DFT results

* Cs2Te3 [Cmc21], uniaxial strain ε = -2% along [100]: PBEsol hole mass (harmonic mean over directions) 0.563 m_e, energy relative to the unstrained cell 1.378 meV/atom, uniaxial stress, positive in tension -0.523 GPa
* AsCsO3 [Pmmn]: HLE16 (remark: doubtful) hole mass (harmonic mean over directions) 6.176 m_e
* C18H4Cl4As4S4 [P-1], uniaxial strain ε = -1.5% along [001]: rVV10 (remark: doubtful) hole mass (harmonic mean over directions) 2.436 m_e
* Lu2Si2O7 [P21/c]: r²SCAN+D3(BJ) (remark: doubtful) hole mass (harmonic mean over directions) 1.889 m_e
* ordered Mg0.5Cd0.25Zn0.25Se [R3m]: PBEsol hole mass (harmonic mean over directions) 0.366 m_e, shear modulus (Hill average) 16.83 GPa, Young's modulus (Hill average) 45.55 GPa, elastic constant C11 78.74 GPa, elastic constant C12 39.47 GPa
* Be3Mg2Se4Te [Imm2]: PBEsol hole mass (harmonic mean over directions) 0.518 m_e
* CaGa2SiP3N [Cm]: r²SCAN (remark: doubtful) hole mass (harmonic mean over directions) 0.636 m_e
* Cl2ILi [P63/mmc]: PBEsol hole mass (harmonic mean over directions) 0.882 m_e
* Cd3Pb2STe4 [R3m]: PBEsol hole mass (harmonic mean over directions) 0.337 m_e
* Cd3Mg2ZnSe5Te [Cm]: PBEsol (remark: doubtful) hole mass (harmonic mean over directions) 0.278 m_e
* Cs2CuI6Ir [Fm-3m]: TASK hole mass (harmonic mean over directions) 2.194 m_e
* Ga2Te3 [I41md], with the lattice vectors of Al2Te3: vdW-DF2 hole mass (harmonic mean over directions) 0.292 m_e; vs lab value: unstrained Ga2Te3 (α, cubic, F-43m): hole mass 0.23 m_e
* Mg2O6SbY [R3]: HSE06 (remark: doubtful) hole mass (harmonic mean over directions) 3.348 m_e
* ordered BeSn0.5Ge0.5P0.5As1.5 [P1]: PBEsol hole mass (harmonic mean over directions) 0.195 m_e
* FLa2NTe [C2/m]: r²SCAN (remark: doubtful) hole mass (harmonic mean over directions) 0.674 m_e
* ordered KCaAs0.5P0.5 [P-4m2]: WC (remark: doubtful) hole mass (harmonic mean over directions) 1.296 m_e
* La2O3 [Pnma], +1% biaxial strain parallel to (100), zero out-of-plane strain: r²SCAN hole mass (harmonic mean over directions) 2.490 m_e, energy relative to the unstrained cell 2.048 meV/atom, mean in-plane stress, positive in tension 2.275 GPa
* Be2Se4TeZn3 [R3m]: vdW-DF-cx hole mass (harmonic mean over directions) 0.331 m_e
* C9H8BrNO [P-1]: r²SCAN+D3(BJ) hole mass (harmonic mean over directions) 3.262 m_e
* Ag3Br4Cs [Pm-3m]: WC hole mass (harmonic mean over directions) 0.800 m_e
* Mg3Zn2HgS6 [P3m1]: PBEsol hole mass (harmonic mean over directions) 0.491 m_e, shear modulus (Hill average) 20.17 GPa, Young's modulus (Hill average) 54.69 GPa, elastic constant C11 90.05 GPa, elastic constant C12 49.70 GPa
* Be3Zn2CdSe3Te3 [Cm]: r²SCAN hole mass (harmonic mean over directions) 0.290 m_e
* C4FeO4 [Ibam]: MS-PBEl hole mass (harmonic mean over directions) 3.416 m_e
* Ca2O3V [C2/m]: HSEsol (remark: doubtful) hole mass (harmonic mean over directions) 2.989 m_e